HISS gives HfS2BrCl [P1] a calculated energy gap of 3.03 eV.
HSE06 hybrid DFT predicts that ordered Rb0.6Li0.4F [#139] has a calculated energy gap of 8.23 eV.
HSE06 hybrid DFT gives ordered Ga0.5Al0.5As [#12] (using the GaAlP2 cell parameters) a calculated energy gap of 0.59 eV.
PBEsol0 predicts that In2GaPSb2 [P3m1] (remark: doubtful: the k-mesh, or the interpolation on it, may be too coarse) has a calculated energy gap of 0.44 eV.
Measurements on B (Pnnm) find a band gap of 2.1 eV (γ (orthorhombic)). HSE06 hybrid DFT gives boron (B) [#58] a calculated energy gap of 2.21 eV.
PBEsol+D3 gives CsRbSr2Bi2 [#99] a calculated energy gap of 0.68 eV.
HSE06 hybrid DFT gives ZrMo5C6 [#123] a calculated energy gap of 0.00 eV.
Measurements on NbS2Cl2 (C2/m) find a band gap of 1.89 eV (single crystal, 298 K, indirect, optical absorption). DD-RSH-CAM with spin-orbit coupling predicts that NbS2Cl2 [#12] (at the r2SCAN+rVV10 geometry) has a calculated energy gap of 3.05 eV.
r2SCAN meta-GGA predicts that SnSi4Ge5 [Imm2] (+6.75% shear strain between [100] and [001]) (remark: doubtful: the gap is so narrow that the bands may be crossed or inverted) has a calculated energy gap of 0.06 eV.
HSE06 hybrid DFT predicts that Ca2AgRuO6 [#146] has a calculated energy gap of 1.06 eV.
B3LYP predicts that CF4 [C2/c] has a calculated energy gap of 12.04 eV.
HSE06 hybrid DFT predicts that a (11-20)-oriented surface of MgSc2MnO6 [#148] (7.9 Å thick) has a calculated energy gap of 2.88 eV.
HSE06 hybrid DFT predicts that a (010)-oriented surface of Ag7Zn2Ga2 [#44] (5.9 Å thick) has a calculated energy gap of 0.00 eV.
r2SCAN meta-GGA predicts that Ti3C2As [#194] has a calculated energy gap of 0.00 eV.
HISS predicts that Ti5Ru4Zn [#123] has a calculated energy gap of 0.00 eV.
r2SCAN+rVV10 gives (ClF)(Cl2)2 [#8] a calculated energy gap of 2.66 eV.
HSE06 hybrid DFT gives NaFe2Cl8 [#12] a calculated energy gap of 1.67 eV.
HSE06 hybrid DFT predicts that HfTiMoPd [#99] ((001)-plane biaxial strain: +2.4%) has a calculated energy gap of 0.00 eV.
HSE06 hybrid DFT gives vanadium tetrafluoride (VF4) [#53] a calculated energy gap of 3.98 eV.
HSE06 hybrid DFT predicts that InAlB2P4 [#25] (at 7.5 gigapascals) has a calculated energy gap of 0.81 eV.
HSE06 hybrid DFT predicts that ZnBeTe2 [#8] has a calculated energy gap of 2.59 eV.
HSE06 hybrid DFT gives Y3As2Bi [#164] ((0001) plane strained biaxially by +1.6%, remaining dimensions unchanged) a calculated energy gap of 0.00 eV.
HSE06 hybrid DFT gives InSbO3 [#148] a calculated energy gap of 4.22 eV.
HSE06 hybrid DFT predicts that KNbCl6 [F-43m] has a calculated energy gap of 3.15 eV.